r2SCAN meta-GGA predicts that the O-O pair (OS–OS) in 2H-WS2 (space group P63/mmc, No. 194) has a complex binding energy (O_S (q = 0) + O_S (q = 0) ⇌ (O_S-O_S) (q = 0), energy cost of separating the pair) of 0.20 eV.
r2SCAN meta-GGA gives the In-Ca pair (InHf–CaHf) in monoclinic HfO2 (remark: the host may rearrange around Ca_Hf–In_Hf(0); the host may rearrange around Ca_Hf(0)) a complex binding energy (Ca_Hf (q = 0) + In_Hf (q = 0) ⇌ (Ca_Hf-In_Hf) (q = 0), energy cost of separating the pair) of 0.73 eV.
HSE06 hybrid DFT gives Sc on Hf's site next to Sr on Hf's site in HfZrO4 (space group Pc) (an ordered alloy) a complex binding energy (Sc_Hf (q = 0) + Sr_Hf (q = 0) ⇌ (Sc_Hf-Sr_Hf) (q = 0), energy cost of separating the pair) of 0.71 eV, a complex binding energy (Sc_Hf (q = -1) + Sr_Hf (q = 0) ⇌ (Sc_Hf-Sr_Hf) (q = -1), energy cost of separating the pair) of 0.57 eV and a complex binding energy (Sc_Hf (q = -1) + Sr_Hf (q = -2) ⇌ (Sc_Hf-Sr_Hf) (q = -3), energy cost of separating the pair) of -0.26 eV.
HSE06 hybrid DFT gives P on S's site next to Ta on Mo's site in 2H-MoS2 (space group P63/mmc) a complex binding energy (Fermi level in the middle of the gap, energy cost of separating the pair) of -0.77 eV and a complex binding energy (Fermi level at the conduction band minimum, energy cost of separating the pair) of -0.77 eV.
PBE0 predicts that In on Ga's site next to N on O's site in β-Ga2O3 (space group C2/m) (remark: In_Ga–N_O(+4) can rearrange into a lower defect; In_Ga–N_O(+4) has rearranged away from the named sites; In_Ga–N_O(+4) may not be converged; the host may rearrange around In_Ga–N_O(+4)) has a complex binding energy (In_Ga (q = 0) + N_O (q = +4) ⇌ (In_Ga-N_O) (q = +4), energy cost of separating the pair) of -1.67 eV.
HSE06 hybrid DFT predicts that the Mn-Au pair (Mn_i–Au_Si) in c-Si has a complex binding energy (Au_Si (q = 0) + Mn_i (q = +1) ⇌ (Au_Si-Mn_i) (q = +1), energy cost of separating the pair) of 1.42 eV, a complex binding energy (Au_Si (q = -1) + Mn_i (q = +1) ⇌ (Au_Si-Mn_i) (q = 0), energy cost of separating the pair) of 1.64 eV and a complex binding energy (Au_Si (q = -1) + Mn_i (q = 0) ⇌ (Au_Si-Mn_i) (q = -1), energy cost of separating the pair) of 1.79 eV.
PBE0 gives the vacancy-Zr pair (VAl–ZrAl) in wurtzite AlN (space group P63mc, No. 186) (remark: v_Al can rearrange into a lower defect) a complex binding energy (Zr_Al (q = +1) + V_Al (q = +1) ⇌ (Zr_Al-V_Al) (q = +2), energy cost of separating the pair) of -0.53 eV, a complex binding energy (Zr_Al (q = +1) + V_Al (q = 0) ⇌ (Zr_Al-V_Al) (q = +1), energy cost of separating the pair) of 0.41 eV, a complex binding energy (Zr_Al (q = +1) + V_Al (q = -1) ⇌ (Zr_Al-V_Al) (q = 0), energy cost of separating the pair) of 1.41 eV, a complex binding energy (Zr_Al (q = +1) + V_Al (q = -2) ⇌ (Zr_Al-V_Al) (q = -1), energy cost of separating the pair) of 1.81 eV and a complex binding energy (Zr_Al (q = +1) + V_Al (q = -3) ⇌ (Zr_Al-V_Al) (q = -2), energy cost of separating the pair) of 2.23 eV.
PBE0 predicts that the C-C pair (CSi–CSi) in β-Si3N4 (remark: C_Si–C_Si(-4) may not be converged) has a complex binding energy (C_Si (q = -2) + C_Si (q = -2) ⇌ (C_Si-C_Si) (q = -4), energy cost of separating the pair) of 1.42 eV.
PBE0 predicts that the N-Ga pair (NO–GaSn) in rutile SnO2 has a complex binding energy (Ga_Sn (q = -1) + N_O (q = 0) ⇌ (Ga_Sn-N_O) (q = -1), energy cost of separating the pair) of 0.10 eV.
HSE06 hybrid DFT gives the Si-C pair (SiAl–CAl) in alpha-Al2O3 (space group R-3c, No. 167) (remark: C_Al–Si_Al(-4) can rearrange into a lower defect; C_Al–Si_Al(-4) has rearranged away from the named sites; the host may rearrange around C_Al–Si_Al(-4); C_Al–Si_Al(-4) may not be converged; the host may rearrange around C_Al(-3)) a complex binding energy (C_Al (q = -3) + Si_Al (q = -1) ⇌ (C_Al-Si_Al) (q = -4), energy cost of separating the pair) of 2.95 eV.
HSE06 hybrid DFT gives the H-N pair (H_i–N_O) in monoclinic ZnGaInO4 (space group P2/m, No. 10) (ordered alloy structure) (remark: N_O–H_i(+5) may not be converged; N_O(+5) may not be converged) a complex binding energy (Fermi level at the valence band maximum, energy cost of separating the pair) of -1.66 eV.
r2SCAN meta-GGA predicts that the Zn-Mg pair (ZnGa–MgGa) in cubic GaAs has a complex binding energy (Mg_Ga (q = -1) + Zn_Ga (q = -1) ⇌ (Mg_Ga-Zn_Ga) (q = -2), energy cost of separating the pair) of -0.29 eV.